DFT results

| formula | space group | theory | result |
|---|---|---|---|
| monoclinic OsNF₂ | Cc, monoclinic | r²SCAN | cell volume 207.5 Å³; number of atoms in the cell 16; volume per atom 12.97 Å³ |
| tetragonal Ca₃Y | P4/nmm, tetragonal | r²SCAN | unit cell volume (Z = 2) 322.6 Å³ |
| monoclinic PdPt₃SiGe₃ | Pm, monoclinic | SevenNet-l3i5 (machine-learned potential) | cell volume V (8 atoms) 131.9 Å³; volume per atom 16.48 Å³ |
| tetragonal SrRu₂Ga₂ | I4/mmm, tetragonal | DFT-LDA | unit cell volume 181.1 Å³; number of atoms in the cell 10 |
| monoclinic TaNbCN | P2₁/m, monoclinic | r²SCAN | cell volume V (Z = 2) 88.52 Å³ |
| monoclinic HfPt₂Se₅Te | Cm, monoclinic | r2SCAN+rVV10 | conventional cell volume (Z = 2) 438.8 Å³ |
| rhombohedral In₂NSb | R3m, rhombohedral | PET-OMat-S (machine-learned potential) | unit cell volume (hexagonal axes, 12 atoms) 294.7 Å³ |
| rhombohedral TlPbTeI | R3m, rhombohedral | r²SCAN | cell volume (hexagonal axes) 471.7 Å³; number of atoms in the cell 12 |
| cubic Rb₂KTlF₆ | Fm-3m, cubic | HSE | unit cell volume (40 atoms) 817.2 Å³ |
| monoclinic KSbO₂ | C2/c, monoclinic | r2SCAN+rVV10 | unit-cell volume (16 atoms) 289.4 Å³ |
| K4Mg25 | I-43m | r²SCAN | cell volume V (58 atoms) 1550 Å³ |
| trigonal InGaHf₂Se₆ | P3m1, trigonal | r2SCAN+rVV10 | unit cell volume 258.2 Å³; number of formula units Z 1 |
| triclinic SrFe₂P₄O₁₄ | P-1, triclinic | PBE+U | unit cell volume 268.4 Å³; number of formula units Z 1; volume per atom 12.78 Å³ |
| orthorhombic Zr₃CN₂ | Immm, orthorhombic | PET-MAD-S 1.6 (machine-learned potential) | cell volume V (12 atoms) 149.4 Å³ |
| α-cristobalite silicon dioxide | P4₁2₁2, tetragonal | GGA-PBEsol | unit cell volume 179.3 Å³; number of atoms in the cell 12; volume per atom 14.94 Å³ |
| monoclinic vanadium oxyphosphate | C2/c, monoclinic | PET-OMat-S+D3(BJ) (machine-learned potential) | volume of the unit cell (Z = 4) 318.3 Å³ |
| tetragonal Ba₂TmCu₃O₆ | P4/mmm, tetragonal | r²SCAN | unit cell volume (Z = 1) 174.1 Å³ |
| rhombohedral ScInO | R-3m, rhombohedral | r²SCAN | volume of the unit cell (hexagonal axes) 317.4 Å³; number of formula units Z 6 |
| tetragonal RbGaCuN₂ | P-4m2, tetragonal | DFT-LDA | unit-cell volume (Z = 1) 82.81 Å³ |
| Ir7Zn | Fm-3m | SevenNet-0 (machine-learned potential) | unit-cell volume 465.0 Å³; number of atoms in the cell 32 |
| tetragonal Hf₄Ru₅Ga | P4/mmm, tetragonal | r²SCAN | volume of the unit cell 162.0 Å³; number of atoms in the cell 10 |
| tetragonal HfTi₃O₈ | I-42m, tetragonal | SevenNet-l3i5 (machine-learned potential) | cell volume V 249.7 Å³; number of formula units Z 2; volume per atom 10.40 Å³ |
| cubic strontium hexaboride | Pm-3m, cubic | CHGNet 0.3.0 (machine-learned potential) | conventional cell volume (7 atoms) 73.87 Å³ |
| KReBr6 | R-3 | PET-OMat-S (machine-learned potential) | unit cell volume (hexagonal axes) 863.8 Å³; number of atoms in the cell 24; volume per atom 35.99 Å³ |
| hexagonal WSiC₂ | P6₃mc, hexagonal | PET-MAD-S 1.6 (machine-learned potential) | cell volume V 91.35 Å³; number of formula units Z 2 |
| cubic perovskite potassium bismuthate | - | r²SCAN | volume of the conventional unit cell (Z = 1) 73.85 Å³ |
| D019 Fe₃Ga | - | DFT-LDA | unit cell volume (8 atoms) 87.61 Å³ |
| B2 CoFe | Pm-3m, cubic | r²SCAN | conventional cell volume 22.97 Å³; number of atoms in the cell 2 |
| orthorhombic Ba₃MgSn₄O₁₂ | Pmm2, orthorhombic | rigid-ion Morse (force field) | cell volume (Z = 1) 276.1 Å³ |
| orthorhombic Y₇Zn₂Te₂ | Imm2, orthorhombic | r²SCAN | cell volume V (Z = 2) 616.4 Å³ |
| LiCu3TiS4 | P-43m | MS2 | volume of the unit cell (Z = 1) 162.4 Å³ |
| monoclinic Au₂As₂SeS | Pc, monoclinic | HSE06+D3 | conventional cell volume 272.0 Å³; number of formula units Z 2 |